DFT results

* Pd3S2 (R32, no. 155): DFT-r2SCAN vibrational free energy (50 K) 32 meV/atom, vibrational free energy (100 K) 29 meV/atom, vibrational free energy (200 K) 10 meV/atom, vibrational free energy (298 K) -19 meV/atom, vibrational free energy (600 K) -150 meV/atom, vibrational free energy (1000 K) -384 meV/atom
* MgBe2S3 (Cc), at 300 K: DFT-r2SCAN lattice thermal conductivity (a) 22 W/(m K), lattice thermal conductivity (b) 22 W/(m K), lattice thermal conductivity (c) 22 W/(m K)
* Mg3CdO4 (Pmn21): DFT-r2SCAN strongest infrared line 510 cm-1, strongest infrared line's intensity 476 km/mol, total infrared intensity 4060 km/mol, highest polar longitudinal frequency 679 cm-1
* amorphous N-Si (42.9 at.% Si, balance N), substitutional Pd on the Si site, mean value for the sites sampled: DFT-HSE06 (remark: this method failed its lab check in oxides; a learned potential made the glass) effective correlation energy U (charge -2) 1.48 eV